When Ta5VN10 (space group Amm2) is calculated with PBEsol, the cell volume (32 atoms) is 394.5 Å³.
When zinc-blende SiGe (space group F-43m) is calculated with LDA, the cell volume is 167.5 Å³ and the number of atoms in the cell is 8.
When Mg2Sn3O8 (space group P63mc) is calculated with r2SCAN, the cell volume V is 315.1 Å³ and the number of atoms in the cell is 26.
When tetragonal zirconia is calculated with r2SCAN, the cell volume (6 atoms) is 67.80 Å³ and the volume per atom is 11.30 Å³.
We ran PBEsol on Sr3HfSnO7 (space group I4mm) and found that its cell volume (24 atoms) is 344.2 Å³ and its volume per atom is 14.34 Å³.
When Ag5Cu3 (space group I4mm) is calculated with r2SCAN, the conventional cell volume (16 atoms) is 242.1 Å³.
We ran PBE+D3(BJ) on MoReS4 (space group P-3m1) and found that its unit cell volume (12 atoms) is 203.7 Å³.
We ran PBEsol on Ti4AgAl5 (space group P4/mmm) and found that its conventional cell volume (Z = 1) is 158.0 Å³.
We ran r2SCAN on Ta4W (space group I4/m) and found that its unit cell volume (10 atoms) is 175.9 Å³.
We ran MS2 on MgRh2CoC (space group P4/mmm) and found that its conventional cell volume (Z = 1) is 61.27 Å³.
We ran HSE06 on BaPb4S5 (space group Immm) and found that its conventional cell volume is 555.2 Å³ and its number of atoms in the cell is 20.
When BaAs (space group P-1) is calculated with PBEsol, the cell volume V (4 atoms) is 127.9 Å³.